Task: estimate the r2SCAN+rVV10 result for the (211) surface of Hf2TcPd (Fm-3m).
Answer: E_surf 2.6 J m-2

Q: What does r2SCAN+D3(BJ) give for the (100) surface of Li3NbO4 (I4/mmm) (10.2 Å film)?
A: The E_surf is 0.9 J m-2.

Q: What does MS-PBEl give for the (100) surface of Ba3Sr2Pd (No. 71) (8.7 Å thick film) (remark: doubtful: it includes the strain energy of another functional's geometry)?
A: The E_surf is 0.4 J m-2.

Task: estimate the r2SCAN+D3(BJ) result for the (110) surface of m-hafnium(IV) oxide (3.6 Å thick film).
Answer: E_surf 1.5 J m-2

Q: What does PET-MAD-S 1.6 (machine-learned potential) give for the (010) surface of KCNSe (P21/c) (3.7 Å film)?
A: The E_surf is 0.2 J m-2.

Task: estimate the DFT-r2SCAN result for the (010) surface of Ba4Pb2Ga3Ta3O18 (No. 44) (remark: perhaps lowered by a distortion).
Answer: E_surf 1.1 J m-2

Task: estimate the DFT-PBEsol result for the (010) surface of ordered Cd0.8Zn0.2Te (No. 8) (4.5 Å thick film).
Answer: E_surf 0.2 J m-2

Task: estimate the DFT-r2SCAN result for the (120) surface of AgTeO2(NO3) (No. 60) (top layer a half layer of Ag2O4, then O, O, Te, O, N, N, O, Te, O, O, Ag2O4 and O).
Answer: E_surf 0.2 J m-2

Q: What does DFT-r2SCAN give for the (10-10) surface of Sc6OsBi2 (No. 189)?
A: The E_surf is 0.9 J m-2.

Task: estimate the DFT-r2SCAN result for the (0001) surface of NiTa3S6 (P6322) (another cut).
Answer: E_surf 0.6 J m-2

Task: estimate the r2SCAN+rVV10 result for the (001) surface of SrLaPt (No. 62).
Answer: E_surf 0.7 J m-2

Task: estimate the r2SCAN+rVV10 result for the (010) surface of SbAs3Te6 (No. 8).
Answer: E_surf 0.4 J m-2

Q: What does DFT-PBEsol give for the (11-20) surface of Ba4PdCuZn2 (No. 187) (8.9 Å thick film)?
A: The E_surf is 0.6 J m-2.

Q: What does r2SCAN+rVV10 give for the (100) surface of Ca3Al2N4 (C2/c)?
A: The E_surf is 1.3 J m-2.

Q: What does r2SCAN+U give for the (10-14) surface of CrMoO3 (No. 161)?
A: The E_surf is 1.9 J m-2.

Q: What does DFT-r2SCAN give for the (101) surface of CaCu2F8 (No. 97) (top layer F, then F)?
A: The E_surf is 0.3 J m-2.

Task: estimate the r2SCAN+rVV10 result for the (011) surface of Er2TeS2 (No. 71).
Answer: E_surf 0.6 J m-2

Q: What does DFT-r2SCAN give for the (011) surface of HgGaSbTe (No. 24)?
A: The E_surf is 0.4 J m-2.

Task: estimate the DFT-r2SCAN result for the (101) surface of Ta2CN (No. 141).
Answer: E_surf 1.9 J m-2

Task: estimate the DFT-r2SCAN result for the (310) surface of SrY2Ge4O12 (No. 125).
Answer: E_surf 1.2 J m-2

Q: What does DFT-r2SCAN give for the (10-14) surface of dolomite-type barium titanium borate (No. 148)?
A: The E_surf is 0.6 J m-2.

Task: estimate the DFT-r2SCAN result for the (100) surface of Ta5Re2Os8Al5 (I4/mmm).
Answer: E_surf 3.1 J m-2

Q: What does DFT-r2SCAN give for the (0001) surface of Ti3GaC2 MAX phase?
A: The E_surf is 2.2 J m-2.

Q: What does DFT-r2SCAN give for the (001) surface of Ni7PdSi8 (No. 2) (nonmagnetic calculation)?
A: The E_surf is 1.8 J m-2.